Simulation summary

Calculations on ordered GeTe0.25Se0.75 (Pmn21, orthorhombic) with r2SCAN+rVV10 (remark: has imaginary modes; without LO-TO splitting) yield a highest zone-center phonon of 170 cm⁻¹. With EAM (force field), we obtain for TaMo4 (I4/m, tetragonal) (+3.6% (001) biaxial strain, out-of-plane dimension fixed) (remark: without LO-TO splitting) a highest zone-center phonon of 212 cm⁻¹. Calculations on Mg3SnO (Pm-3m, cubic) with PET-OMAD-S (machine-learned potential) (remark: without LO-TO splitting) yield a highest zone-center phonon of 321 cm⁻¹. Calculations on CdIn4P4Se (R3m) (+1.2% shear strain between [1-100] and [11-20]) with HSE06 hybrid DFT (remark: without LO-TO splitting) yield a highest zone-center phonon of 331 cm⁻¹. With r2SCAN meta-GGA, we obtain for CoAu7 (Fm-3m, cubic) (remark: not the ground state; without LO-TO splitting) a highest zone-center phonon of 157 cm⁻¹. With PET-OMat-S (machine-learned potential), we obtain for CaWO4 (I41/a) (remark: without LO-TO splitting) a highest zone-center phonon of 855 cm⁻¹. When it is measured, the highest zone-centre phonon is 912 cm⁻¹ (scheelite, single crystal, Raman, Ag mode). Calculations on LaRuGeSi (P21/m, monoclinic) with HSE06 hybrid DFT (remark: without LO-TO splitting) yield a highest zone-center phonon of 410 cm⁻¹. With HSE06 hybrid DFT, we obtain for Pd3In (Pm-3m, cubic) (+1.6% axial strain along [110] at fixed cross-section) (remark: without LO-TO splitting) a highest zone-center phonon of 187 cm⁻¹. Calculations on Zn2P2S (I-4m2, tetragonal) with r2SCANh (remark: without LO-TO splitting) yield a highest zone-center phonon of 519 cm⁻¹. Calculations on Au3AgZn4 (R-3m, rhombohedral) ([0001], [11-20] shear strain component = +1.12%) with GGA-PBEsol (remark: without LO-TO splitting) yield a highest zone-center phonon of 164 cm⁻¹. Calculations on ScGaO3 (P63cm, hexagonal) with r2SCAN+rVV10 (remark: without LO-TO splitting) yield a highest zone-center phonon of 724 cm⁻¹. Calculations on YGaCO (R-3m) (-4.5% uniaxial strain along [1-100], other dimensions held) with GGA-PBEsol (remark: without LO-TO splitting) yield a highest zone-center phonon of 678 cm⁻¹. With r2SCAN+rVV10, we obtain for TaCl4 (C2/m) (remark: without LO-TO splitting) a highest zone-center phonon of 378 cm⁻¹. Calculations on Mg2Zn3SSe4 (R3m, rhombohedral) ((10-10)-plane biaxial strain: -0.8%) with GGA-PBEsol (remark: without LO-TO splitting) yield a highest zone-center phonon of 337 cm⁻¹. With HSE06 hybrid DFT, we obtain for MgCuIn (F-43m, cubic) (remark: without LO-TO splitting) a highest zone-center phonon of 216 cm⁻¹. With GGA-PBEsol, we obtain for Hg2Be4SeTe5 (P3m1, trigonal) (remark: without LO-TO splitting) a highest zone-center phonon of 530 cm⁻¹. Calculations on C22F14 (C2/m, monoclinic) (P = 2 GPa) with PET-OMAD-S+D3(BJ) (machine-learned potential) (remark: without LO-TO splitting) yield a highest zone-center phonon of 2256 cm⁻¹. With PET-OMAD-S (machine-learned potential), we obtain for B4CO4 (I-4, tetragonal) (remark: without LO-TO splitting) a highest zone-center phonon of 1169 cm⁻¹. Calculations on ZrTa2VSi2 (Cm) with GGA-PBEsol (remark: without LO-TO splitting) yield a highest zone-center phonon of 440 cm⁻¹. Calculations on ZrTaAg (P4/nmm, tetragonal) with PET-OMAD-S (machine-learned potential) (remark: without LO-TO splitting) yield a highest zone-center phonon of 184 cm⁻¹. Calculations on CrAsSe (P213) with r2SCAN meta-GGA (remark: without LO-TO splitting) yield a highest zone-center phonon of 273 cm⁻¹. With r2SCAN0, we obtain for BaY2O4 (Pnma, orthorhombic) (remark: without LO-TO splitting) a highest zone-center phonon of 592 cm⁻¹. With r2SCAN+D3(BJ), we obtain for SnGe5P6 (Cm, monoclinic) (P = 6 GPa) (remark: without LO-TO splitting) a highest zone-center phonon of 406 cm⁻¹. Calculations on Ru2Si3 (I4/mmm) (on the lattice of Ru2Al3) with r2SCAN meta-GGA (remark: doubtful: a missing or small moment may come from starting with too little spin, or none; without LO-TO splitting) yield a highest zone-center phonon of 372 cm⁻¹.